Computed values

In2GaPBi2 (space group I-4m2, #119) by r²SCAN -> cell volume V 381.2 Å³, number of formula units Z 2
Pm2PrRb3O6 (space group C2/m, #12) by r²SCAN -> cell volume V 450.7 Å³, number of formula units Z 2, volume per atom 18.78 Å³
rock-salt VC (space group Fm-3m) by r²SCAN -> cell volume V 71.20 Å³, number of atoms in the cell 8
InTi2Sb3 (space group P-4m2, #115) by OFR2 -> cell volume V 128.8 Å³, number of atoms in the cell 6
MgCa2Cl6 (space group C2/m, #12) by r2SCAN+rVV10 -> cell volume V 458.8 Å³, number of formula units Z 2
Ag3Pd (space group I4/mmm, #139) by EAM (force field) -> cell volume V (8 atoms) 130.7 Å³, volume per atom 16.34 Å³
RhAs (space group P63/mmc) by PET-OMat-S (machine-learned potential) -> cell volume V 66.26 Å³, number of atoms in the cell 4
CoW (space group Pm-3m, #221) by LDA -> cell volume V (Z = 1) 25.36 Å³, volume per atom 12.68 Å³